Computed values

BaSrPt2Sn6 (space group Amm2)
functional: DFT-PBEsol
conventional cell volume: 522.3 Å³
number of formula units Z: 2

monoclinic C10H18O5 (space group C2)
functional: r2SCAN+rVV10
conventional cell volume: 1032 Å³
number of formula units Z: 4

GaAl2Sb2As (space group I-4m2)
functional: DFT-PBEsol
conventional cell volume: 322.1 Å³
number of atoms in the cell: 12
volume per atom: 26.85 Å³

Cs2AgSbCl6 double perovskite (space group Fm-3m)
functional: PBEsol+D3
conventional cell volume (40 atoms): 1152 Å³

orthorhombic scandium titanium oxide (Sc2TiO5) (space group Pmmn)
functional: r2SCAN+rVV10
conventional cell volume: 197.6 Å³
number of formula units Z: 2

Sr2CN2O (space group R-3m)
functional: DFT-PBEsol
conventional cell volume (hexagonal axes): 297.7 Å³
number of formula units Z: 3

ZrMn6Ga2Sn4 (space group P6/mmm)
functional: DFT-r2SCAN
conventional cell volume (13 atoms): 233.5 Å³
volume per atom: 17.96 Å³

tetragonal silver indium telluride (space group I-42d)
functional: MS2
conventional cell volume: 530.4 Å³
number of atoms in the cell: 16

rhombohedral BaCdS2O8 (space group R-3)
functional: DFT-r2SCAN
conventional cell volume (hexagonal axes): 486.7 Å³
number of atoms in the cell: 36

cubic LiYPtPb intermetallic (space group F-43m)
functional: MS2
conventional cell volume (16 atoms): 307.7 Å³

KBiS2 (space group P-3m1)
functional: SCAN
conventional cell volume: 109.1 Å³
number of atoms in the cell: 4
volume per atom: 27.28 Å³

monoclinic Rb2GdGaSi4O12 (space group C2/c)
functional: DFT-r2SCAN
conventional cell volume (160 atoms): 2469 Å³

pyrochlore samarium dititanate
functional: DFT-r2SCAN
conventional cell volume (88 atoms): 1071 Å³
volume per atom: 12.17 Å³

UMo2Ir9 (space group R-3m)
functional: DFT-r2SCAN
conventional cell volume (hexagonal axes, 36 atoms): 541.4 Å³
volume per atom: 15.04 Å³

β-silver gallium oxide
functional: DFT-r2SCAN
conventional cell volume: 218.1 Å³
number of atoms in the cell: 16
volume per atom: 13.63 Å³

MnP-type nickel monosilicide
functional: DFT-PBE
conventional cell volume: 98.05 Å³
number of atoms in the cell: 8
volume per atom: 12.26 Å³

trigonal AlBN2 (space group P3m1)
functional: WC
conventional cell volume: 32.98 Å³
number of formula units Z: 1
volume per atom: 8.245 Å³

Be2Si2AsP3 (space group C2)
functional: GAM
conventional cell volume (16 atoms): 276.6 Å³

monoclinic Ge2Sb2S5 (space group Cm)
functional: MACE-MPA-0 (machine-learned potential)
conventional cell volume: 468.9 Å³
number of atoms in the cell: 18

monoclinic silver metaborate (space group C2/c)
functional: r2SCAN+D3(BJ)
conventional cell volume (Z = 4): 191.6 Å³
volume per atom: 11.98 Å³

tetragonal calcium neodymium tantalum nitride (CaNd2Ta2N6) (space group I4/mmm)
functional: DFT-r2SCAN
conventional cell volume (22 atoms): 318.3 Å³

hexagonal strontium digallide (space group P6/mmm)
functional: WC
conventional cell volume (Z = 1): 75.29 Å³

tetragonal lead hafnium titanium oxide (Pb3HfTi2O9) (space group P4mm)
functional: DFT-HSE06
conventional cell volume (Z = 1): 203.9 Å³

cubic IrSn2 intermetallic (space group Fm-3m)
functional: HSE12
conventional cell volume: 253.3 Å³
number of atoms in the cell: 12